Computed values

compound; space group; theory; remark; result
InScCu2O2Te2; P4mm; DFT (PBEsol); -; "unit cell volume 138.6 Å³; number of atoms in the cell 8; volume per atom 17.33 Å³"
Pd8Co3; C2/m, No. 12; r2SCAN meta-GGA; -; "unit cell volume 309.8 Å³; number of atoms in the cell 22"
CdAlGaS4; I-4; PET-OMAD-S (machine-learned potential); -; unit cell volume (14 atoms) 309.5 Å³
Rh3ZrB2; P6/mmm, No. 191; DFT (PBE); -; unit cell volume (Z = 1) 76.44 Å³
Bi2GaY5; Pnma, No. 62; r2SCAN+rVV10; -; "unit cell volume 902.7 Å³; number of formula units Z 4; volume per atom 28.21 Å³"
cubic antiperovskite K3OBr; -; PET-OMAD-S+D3(BJ) (machine-learned potential); -; "unit cell volume (Z = 1) 129.7 Å³; volume per atom 25.93 Å³"
ZrSrP2O8; P-3m1, No. 164; r2SCANh+SOC; -; "unit cell volume (12 atoms) 167.6 Å³; volume per atom 13.97 Å³"
Os2YGe2; I4/mmm, No. 139; HSE06 hybrid DFT; -; "unit cell volume 177.0 Å³; number of formula units Z 2; volume per atom 17.70 Å³"
Co7Sn; Fm-3m; LAK; doubtful; unit cell volume (Z = 4) 412.9 Å³
TiGeSi2N4O2; P1, No. 1; DFT (PBEsol); -; unit cell volume (10 atoms) 135.1 Å³
WKRbO4; C2/m, No. 12; r2SCAN meta-GGA; -; unit cell volume (28 atoms) 538.2 Å³
Ti2FeSi2; C2/m, No. 12; DFT (PBEsol); -; unit cell volume (Z = 4) 273.0 Å³
MgNa2GeS4; I-42m, No. 121; B1WC; -; "unit cell volume 320.4 Å³; number of atoms in the cell 16"
B20 AlPd; -; DFT-LDA; -; unit cell volume (Z = 4) 111.7 Å³
Ni2SiO5; P21/c, No. 14; r2SCAN+U; -; unit cell volume (Z = 4) 346.2 Å³
Cu5Ca4O10; C2/m, No. 12; r2SCAN meta-GGA; -; "unit cell volume 467.0 Å³; number of formula units Z 2"